DFT results

BiSbTe3 (P21/m), two-dimensional structure, 1 monolayer
functional: r²SCAN+D3(BJ)
average distance from each atom to its closest neighbor: 3.014 Å
height difference Δz between the highest and lowest atoms: 7.481 Å
lattice parameter along the a axis: 4.315 Å
unit-cell edge length b: 7.488 Å

Fe, thin (111)-oriented layer, ca. 7 Å thick, outermost iron exchanged for cobalt
functional: GGA-PBEsol
average distance from each atom to its closest neighbor: 2.330 Å
height difference Δz between the highest and lowest atoms: 6.138 Å
minimum distance d_min from a substitution site to any atom in the rest of the slab: 2.262 Å

Ag7CuNi4Sn4 (Pm), (010)-plane biaxial strain: +2%, cell clamped out of plane
functional: GGA-PBE
average distance from each atom to its closest neighbor: 2.710 Å
shortest center-to-vertex distance in the Ag coordination polyhedron: 2.717 Å
longest Ag–X distance (X = first-shell neighbor): 3.276 Å

SrZn5 (P6/mmm), on the lattice of LaZn5
functional: GGA-PBEsol
average distance from each atom to its closest neighbor: 2.688 Å
⟨d_NN⟩ (Sr site, 18-fold coordination): 3.302 Å

Ta3VC4 (Cmmm), on the lattice of Ta3NbC4
functional: GGA-PBEsol
average distance from each atom to its closest neighbor: 2.208 Å
⟨d_NN⟩ (V site, 6-fold coordination): 2.198 Å

MoP (P63/mmc), (10-10) surface, 11.1 Å film
functional: GGA-PBEsol
average distance from each atom to its closest neighbor: 2.389 Å
film thickness t from the outermost nuclear positions: 10.23 Å
minimum atomic pair distance r_min: 2.299 Å

CoAl (R-3m), (11-20) face, thickness t = 8.1 Å
functional: GGA-PBE
average distance from each atom to its closest neighbor: 2.438 Å
film thickness t from the outermost nuclear positions: 6.936 Å
minimum atomic pair distance r_min: 2.351 Å

Ga3AlIn2N6 (P31m), (10-10) face, thickness t = 14.8 Å
functional: GGA-PBEsol
average distance from each atom to its closest neighbor: 1.936 Å
film thickness t from the outermost nuclear positions: 13.10 Å
minimum atomic pair distance r_min: 1.845 Å

HfZrN2 (C2/m), (0 1 0) face, thickness t = 4.8 Å
functional: GGA-PBE
average distance from each atom to its closest neighbor: 2.208 Å
film thickness t from the outermost nuclear positions: 3.101 Å
minimum atomic pair distance r_min: 2.178 Å

BN (P-6m2), (0001)-plane biaxial strain: -4.5%, cell clamped out of plane
functional: rev-vdW-DF2
average distance from each atom to its closest neighbor: 1.385 Å
shortest center-to-vertex distance in the B coordination polyhedron: 1.385 Å
longest B–X distance (X = first-shell neighbor): 1.385 Å

HfZrC2 (P4/mmm), at the lattice parameters of HfTaC2
functional: GGA-PBEsol
average distance from each atom to its closest neighbor: 2.250 Å
⟨d_NN⟩ (Zr site, 6-fold coordination): 2.257 Å

PbBi (P4/mmm), (1 1 0) face, thickness t = 10.0 Å
functional: GGA-PBE
average distance from each atom to its closest neighbor: 3.387 Å
film thickness t from the outermost nuclear positions: 7.303 Å
minimum atomic pair distance r_min: 3.337 Å

rock-salt ScN (Fm-3m), +2.4% uniaxial strain along [110], other dimensions held
functional: GGA-PBEsol
average distance from each atom to its closest neighbor: 2.233 Å
shortest center-to-vertex distance in the N coordination polyhedron: 2.233 Å
longest N–X distance (X = first-shell neighbor): 2.260 Å

alpha-Bi, (11-20) face, thickness t = 6.9 Å
functional: GGA-PBE
average distance from each atom to its closest neighbor: 2.959 Å
film thickness t from the outermost nuclear positions: 4.309 Å
minimum atomic pair distance r_min: 2.864 Å

InGaN2 (P-4m2), +2.4% uniaxial strain along [001], other dimensions held
functional: GGA-PBEsol
average distance from each atom to its closest neighbor: 2.030 Å
shortest center-to-vertex distance in the Ga coordination polyhedron: 1.989 Å
longest Ga–X distance (X = first-shell neighbor): 1.989 Å

ZrS (P-6m2), on the lattice of TiS
functional: GGA-PBEsol
average distance from each atom to its closest neighbor: 2.449 Å
⟨d_NN⟩ (Zr site, 6-fold coordination): 2.449 Å

InAl2N3 (P-3m1), on the lattice of GaAl2N3
functional: GGA-PBEsol
average distance from each atom to its closest neighbor: 2.018 Å
⟨d_NN⟩ (In site, 6-fold coordination): 2.187 Å

YAu (Pm-3m), at the lattice parameters of YRh
functional: GGA-PBEsol
average distance from each atom to its closest neighbor: 2.930 Å
⟨d_NN⟩ (Au site, 8-fold coordination): 2.930 Å

MoV2 (Fd-3m), at the lattice parameters of TaV2
functional: GGA-PBEsol
average distance from each atom to its closest neighbor: 2.636 Å
⟨d_NN⟩ (Mo site, 16-fold coordination): 2.955 Å

chalcopyrite-type LiPN2, uniaxial [100] strain of +2%, laterally clamped
functional: GGA-PBEsol
average distance from each atom to its closest neighbor: 1.762 Å
shortest center-to-vertex distance in the Li coordination polyhedron: 2.108 Å
longest Li–X distance (X = first-shell neighbor): 2.110 Å

alpha-Ta2C (P-3m1), (10-10) face, thickness t = 8.1 Å
functional: GGA-PBE
average distance from each atom to its closest neighbor: 2.152 Å
film thickness t from the outermost nuclear positions: 6.760 Å
minimum atomic pair distance r_min: 2.104 Å

Sc2GaN3 (I4/mmm), (1 1 0) face, thickness t = 4.4 Å
functional: GGA-PBEsol
average distance from each atom to its closest neighbor: 2.107 Å
film thickness t from the outermost nuclear positions: 2.198 Å
minimum atomic pair distance r_min: 2.032 Å

Ba2NH (R-3m), (0001)-plane biaxial strain: +1%, cell clamped out of plane
functional: GGA-PBEsol
average distance from each atom to its closest neighbor: 2.815 Å
shortest center-to-vertex distance in the N coordination polyhedron: 2.753 Å
longest N–X distance (X = first-shell neighbor): 2.753 Å

In5GaSe6, two-dimensional structure, under an in-plane biaxial strain of +4.8%
functional: GGA-PBE
average distance from each atom to its closest neighbor: 2.663 Å
height difference Δz between the highest and lowest atoms: 5.086 Å
shortest center-to-vertex distance in the Se coordination polyhedron: 2.559 Å
longest Se–X distance (X = first-shell neighbor): 2.747 Å